Calculated properties

r²SCAN with HSE06 band edges gives a Mg dopant on an Al site (MgAl) in triclinic ordered Ga1.5Al0.5O3 (P-1) (in the growth that favours it most) (remark: further charges may be stable) an E_form (EF at midgap) of 0.96 eV.
r²SCAN predicts that MnFePd4 (Cmmm) has a slope of ln(magnetic moment) vs. ln(volume) of 0.40 and an incompressibility K of 162 GPa.
r²SCAN with spin–orbit coupling gives hole-type charge carriers in triclinic VLa2LiO6 (P-1) a Seebeck coefficient α for a doping density of 1e+18/cm³ at 600 K of 793 uV/K, a Seebeck coefficient α for a doping density of 1e+19/cm³ at 600 K of 594 uV/K, a Seebeck coefficient α for a doping density of 1e+20/cm³ at 600 K of 396 uV/K and a Seebeck coefficient α for a doping density of 1e+21/cm³ at 600 K of 199 uV/K.
r²SCAN+SOC gives a neutral Al vacancy (site 2 of 5) in Ga3Al5PAs7 (Pm) (32-atom cell, from the pure elements) (remark: doubtful: it includes the strain energy of another functional's geometry) a ΔEf of 4.86 eV.
r²SCAN+rVV10 with HSE06 band edges gives a zinc-blende BeTe(110)/cubic FeSi(110) heterostructure a valence band step from FeSi to BeTe of 0.24 eV and a conduction band step from FeSi to BeTe of 1.17 eV.
PBEsol predicts that tetragonal Al5Co4Ta (P4/mmm) (+1% biaxial strain in the (001) plane) has a D(E) averaged from about 0.2 eV below to about 0.2 eV above EF of 0.521 states/eV per atom, an E_strain of 2.519 meV per atom and a ⟨σ∥⟩ (tension positive) of 2.991 GPa.
HSE06 gives monoclinic LaBrClI (Pm) a lowest zone-center optical phonon frequency (negative if imaginary) of 58.31 cm-1.
r²SCAN gives Cl diffusing interstitially in cubic cadmium telluride (F-43m) (zinc-blende, q=-1) a migration barrier in all three dimensions of 0.83 eV.
r²SCAN predicts that cubic GaCuIr2 (Fm-3m) has a heat of formation of -0.16 eV atom⁻¹.
PBE+U predicts that Bi2Mo3O12 (P21/c) has a heat of formation of -1.86 eV atom⁻¹.
r²SCAN gives L21 InAu2Pr(100) (terminated by a half layer of Au, with PrIn beneath) a mean tensile surface stress (τ11 + τ22)/2 of 0.3 N/m.
optB86b-vdW gives a Ga dopant on an In site (GaIn) in rhombohedral SnInSb2 (R-3m) (1 in 7) (remark: doubtful: it includes the strain energy of another functional's geometry) a substitutional energy of 0.13 eV.
r²SCAN gives monoclinic Zn2NiY2 (C2/m) a G-modulus of 17.8 GPa, a Young's modulus of 49.4 GPa, a negative ratio of transverse to axial strain of 0.39, a calculated density of 6.04 g/cm³, an incompressibility K of 74.1 GPa and an AU of 8.4.
HSE06 predicts that tetragonal AgTi2H2 (I4/mmm) (on the lattice of Ti2FeH2) has a lowest zone-center optical phonon frequency (negative if imaginary) of 123.7 cm-1.
r²SCAN+rVV10 gives monoclinic VSnKTe4 (Pm) a mean atomic volume of 34.3 Å³/atom.
HSE06 gives Nb5Ge3 (I4/mcm) a length of lattice vector a of 10.155 Å and a unit cell dimension c of 5.111 Å. When Nb5Ge3 (I4/mcm) is measured, a = 10.148, c = 5.152 Å (α, Mo5Si3 type).
r²SCAN predicts that the (101) surface of SrPtIn (Pnma) has a r2SCAN energy change on adsorption of N2 without dissociation of -0.16 eV.
r²SCAN gives tetragonal CuNd2BaO5 (P4/mbm) (remark: without LO-TO splitting) a maximum zone-center phonon frequency (no LO-TO splitting) of 649 cm-1.
r²SCAN with the coupling to phonons predicts that orthorhombic Mg3CaBa4 (Pmmm) has a γ (r2SCAN, with SOC correction if any) of 24.16 mJ/(mol K²).
LDA predicts that an Os dopant on a Fe site (OsFe) (site 2 of 3) in tetragonal GaFe6Si (P4/mmm) (16.7% Os) has a D(E) averaged from about 0.4 eV below to about 0.4 eV above EF of 1.230 states/eV per atom, a spin polarisation of the electronic states near the Fermi level of 13.42 %, a net μ_spin per cell of 7.015 μB and a highest spin magnetic moment among all atomic sites of 2.382 μB.
r²SCAN+rVV10 predicts that La4AsNSe2 (P2/m) has a mean atomic volume of 26.0 Å³/atom.
r²SCAN gives Ca10V6O25 (P-6) a heat of formation of -3.09 eV atom⁻¹.
r²SCAN gives hexagonal alpha-aluminium sulphide a mh* (ab plane) of 2.5 m_e and a mh* along c of 1.2 m_e.
r²SCAN+rVV10 with HSE06 band edges gives a H interstitial (H_i) in monoclinic GaTeF (Pm) (in the growth that favours it most) an E_f(q = -1, EF = E_VBM) of 3.80 eV.